Crystal; Space group; Functional; Result
Pb₄CaS₅; Immm; LDA; volume of the unit cell (Z = 2) 495.8 Å³
AgMo; R3̄m; PET-OMat-S (machine-learned potential); "volume of the unit cell (hexagonal axes) 99.16 Å³; number of formula units Z 3"
NbFr₂SeI₅; I4mm; PET-MAD-S 1.6 (machine-learned potential); "volume of the unit cell 768.8 Å³; number of atoms in the cell 18"
Sn₂ZrHfO₆; R3m; r2SCAN+rVV10; "volume of the unit cell (hexagonal axes) 430.8 Å³; number of formula units Z 3; volume per atom 14.36 Å³"